Simulation summary

CoGaRu (space group P63/mmc) by OFR2 => total magnetic moment per atom 0.67 Bohr magnetons per atom
OTi4W2 (space group Fd-3m) by r2SCAN => total magnetic moment per atom 0.00 Bohr magnetons per atom
Cd2Cl6V (space group R-3) by r2SCAN+U+rVV10 => total magnetic moment per atom 0.00 Bohr magnetons per atom
BFe2Rh6 (space group Fm-3m) by r2SCAN => total magnetic moment per atom 1.02 Bohr magnetons per atom
Li2Mn3I8 (space group R-3m) by r2SCAN+U+rVV10 => total magnetic moment per atom 0.00 Bohr magnetons per atom
MnRb2Se4Sn (space group Fddd) by r2SCAN+rVV10 => total magnetic moment per atom 0.00 Bohr magnetons per atom
Sr2Nb5O9 (space group P4/mmm) by r2SCAN => total magnetic moment per atom 0.00 Bohr magnetons per atom
Fe4Ni3 (space group I4/mmm) by SCAN+rVV10 => total magnetic moment per atom 1.88 Bohr magnetons per atom
NaLi2MoF6 (space group R-3), +3% uniaxial strain along [0001] by LC-ωPBE => total magnetic moment per atom 0.30 Bohr magnetons per atom
CdFeO3 (space group Pnma) by r2SCAN (remark: the magnetic order is undecided) => total magnetic moment per atom 0.00 Bohr magnetons per atom
Mn4Ir3PtSn4 (space group P-43m), spins tetrahedral by BLYP => total magnetic moment per atom 0.00 Bohr magnetons per atom
KMnCl3 (space group P4/mbm), (100) surface, 3.4 Å film by HSE03 (remark: not the ground state) => total magnetic moment per atom 1.00 Bohr magnetons per atom
Sb3AsO6 (space group Pc) by r2SCAN+rVV10 => total magnetic moment per atom 0.00 Bohr magnetons per atom
CsMnCrF6 (space group P312) by r2SCAN+U => total magnetic moment per atom 0.89 Bohr magnetons per atom
Al2CoPt (space group P1) by HSE06 => total magnetic moment per atom 0.28 Bohr magnetons per atom
NaC6H3O4N2·2H2O (space group P-1) by r2SCAN => total magnetic moment per atom 0.00 Bohr magnetons per atom
MnGaICl4 (space group C2/m) by r2SCAN+U+rVV10 => total magnetic moment per atom 0.00 Bohr magnetons per atom
MnPS3 (manganese phosphorus trisulfide) (space group C2/m) by OFR2 (remark: in its own antiferromagnetic order) => total magnetic moment per atom 0.00 Bohr magnetons per atom
As4Ba2Fe2OTi2 (space group I4/mmm) by r2SCAN => total magnetic moment per atom 0.11 Bohr magnetons per atom
AgLa2Sn (space group P21/m) by r2SCAN => total magnetic moment per atom 0.24 Bohr magnetons per atom
FeCo4Ni8 (space group C2/m), (001) surface, 10.1 Å film by BEEF-vdW => total magnetic moment per atom 1.14 Bohr magnetons per atom
Co4Pt (space group I4/m) by r2SCAN+rVV10 => total magnetic moment per atom 1.61 Bohr magnetons per atom
CoCuMg14O16 (space group Pmmm) by r2SCAN+U => total magnetic moment per atom 0.00 Bohr magnetons per atom
CoMoRu2 (space group P-6m2) by r2SCAN => total magnetic moment per atom 0.55 Bohr magnetons per atom